DFT results

orthorhombic lutetium tungstate / r²SCAN / volume: 20.2 Å³ per atom
hafnium titanate [P-421m], ε_biax = -0.5% in the (001) plane / r²SCAN (remark: doubtful) / electron effective mass: 4.44 electron masses
Fe6NiIr [P4/mmm] / r2SCAN + SOC / orbital moments (spins along c, Ni): 0.069 μB / orbital moments (spins along a, Ni): 0.068 μB
C14H11ClO2 [P-1] / HSE06 / calculated band gap: 3.27 eV
HfCu2P2 [P-3m1] / r2SCAN + SOC (remark: The undoped crystal's own electrons and holes change the coefficient by 10 μV/K or more up to 10²¹ per cm³ at 300 K, up to 10²¹ at 600 K and up to 10²¹ at 900 K, and the second set's often at heavier doping and lower temperature too. Those values, of which some even have their sign reversed, hang on the overlap, and on giving electrons and holes the same relaxation time. r2SCAN can close a real gap) / undoped conductivity over relaxation time (a, 300 K): 110 ×10¹⁸ per Ω m s / undoped conductivity over relaxation time (a, 600 K): 120 ×10¹⁸ per Ω m s / undoped conductivity over relaxation time (a, 900 K): 120 ×10¹⁸ per Ω m s / undoped conductivity over relaxation time (c, 300 K): 160 ×10¹⁸ per Ω m s / undoped conductivity over relaxation time (c, 600 K): 160 ×10¹⁸ per Ω m s / undoped conductivity over relaxation time (c, 900 K): 160 ×10¹⁸ per Ω m s
Sr3YRhO6 [R-3c] / r²SCAN / highest polar longitudinal frequency: 600 cm-1
Cd6InSb4I3 [R3], (12-32)-oriented surface / r2SCAN+rVV10 / surface energy: 0.39 J/m²
RbHIF7 [P-1] / r²SCAN / electron effective mass: 7.50 electron masses
C8H8Br4 [P21/c] / r2SCAN+rVV10 / electron mass (at 12° from the normal to the bc plane): 2.5 m_e / electron mass (along b): 10 m_e / electron mass (at 12° from c): 10 m_e
K2MgBeP2 [Ibam] / HSE06 / calculated least direct gap: 2.44 eV / calculated band gap with spin-orbit coupling: 2.39 eV
La2GeO4(CO3) [P-1] / r²SCAN / energy above hull: 0.0 meV/atom / cohesive energy: 6.32 eV/atom / density: 5.36 g/cm³
HfTi2Sb [Cmcm] / r²SCAN / largest atomic moment: 0.71 μB / magnetisation: 0.00 T / size of the spin polarisation at Fermi level: 0.00 % / lead of parallel spins over the best other order: -29 meV per magnetic atom